Simulation summary

When PbBiO2F in P21/m is calculated with r2SCAN, the total magnetic moment is 0.00 μB/formula unit.
When cubic Al₁₆CdNi₃₁Hf₁₆ in I4̄3m is calculated with r2SCAN, the magnetic moment is 0.00 μB/formula unit.
When cubic RuTeSe in P2₁3 is calculated with r2SCAN, the total magnetization per formula unit is 0.00 μ_B.
When Magnéli phase V₈O₁₅ is calculated with r2SCAN+U, the magnetic moment is 10.00 μB per formula unit.
We ran PBE on cubic MoAgCs₂Cl₆ in Fm3̄m and found that its net magnetic moment is 0.00 μB/formula unit.
When orthorhombic VPdLiO₄ in Imma is calculated with r2SCAN+U, the total magnetization per formula unit is 0.00 μ_B.
We ran r2SCAN+rVV10 on YScC in C2/m and found that its total magnetic moment is 0.29 μB per formula unit.
When carbon dioxide-V is calculated with HSE06, the total magnetization per formula unit is 0.00 μ_B.
We ran r2SCAN on tetragonal AlGaTi in I4₁/amd and found that its magnetic moment is 0.00 μB per formula unit.
When monoclinic In₆B in Cm is calculated with r2SCAN, the total magnetic moment is 0.00 μB/formula unit.
When trigonal Ir₂BaP₂ in P3₂21 is calculated with r2SCAN, the total spin moment per formula unit is 0.00 μB.
We ran revPBE+D3 on spinel CuRh2S4 in Fd-3m and found that its total spin moment per formula unit is 0.00 μB.
When orthorhombic ZnPtSr₂Ge₂ in Pmmn is calculated with r2SCAN+rVV10, the magnetic moment per formula unit is 0.51 μB.
When trigonal IrNaRbF₆ in P312 is calculated with WC (remark: another spin order may be lower), the total spin moment per formula unit is 1.00 μB.
When ilmenite silver antimonate is calculated with r2SCANh, the magnetic moment per formula unit is 0.00 μB.
We ran r2SCAN+D4 on orthorhombic AgPS in Pnma and found that its magnetic moment is 0.00 μB per formula unit.
When monoclinic Ba₂CoB₂O₆ in C2/m is calculated with r2SCAN+U, the total magnetic moment is 0.00 μB/formula unit.
We ran PBE on orthorhombic Al₉Y₃Li₂ in Immm and found that its total spin moment per formula unit is 0.00 μB.
We ran r2SCAN on monoclinic TcScBa₂O₆ in C2/m and found that its total magnetic moment is 0.00 μB/formula unit.
We ran LDA on FeTlAl in I4mm and found that its net magnetic moment is 0.00 μB per formula unit.
We ran LDA+U on MnPtF6 in R-3 and found that its magnetic moment is 0.00 μB per formula unit.
We ran r2SCAN+rVV10 on tetragonal rubidium niobate (RbNbO₃) in P4mm and found that its net magnetic moment is 0.00 μB per formula unit.
When rhombohedral PtTe₄ in R3̄m is calculated with r2SCAN+D4, the magnetic moment is 0.00 μB per formula unit.
We ran r2SCAN+rVV10 on RbYI3 in P63/mmc and found that its magnetic moment is 0.00 μB/formula unit.
When cubic InV₃N₄ in Pm3̄m is calculated with WC (remark: not the ground state), the total magnetic moment is 3.55 μB per formula unit.
When cubic MoInF₆ in Fm3̄m is calculated with r2SCAN+U, the magnetic moment per formula unit is 3.00 μB.
When orthorhombic In₅LiSe₈ in Pmma is calculated with r2SCAN+rVV10, the total magnetic moment per formula unit is 0.00 μB.
When Li3VNi3O8 in R-3m is calculated with PBE (remark: another spin order may be lower), the magnetic moment is 4.00 μB per formula unit.
We ran HSE06+D3 on rhombohedral Mg₂TeI₂ in R3̄m and found that its net magnetic moment is 0.00 μB per formula unit.
We ran r2SCAN+rVV10 on cubic Ni₄MgCe in F4̄3m and found that its total magnetic moment is 0.00 μB/formula unit.
We ran r2SCAN on monoclinic FeSiB in C2/m and found that its magnetic moment is 0.00 μB per formula unit.
When TmCd2 in P6/mmm is calculated with r2SCAN (remark: 4f moments left out), the total spin moment is 0.00 μB per formula unit.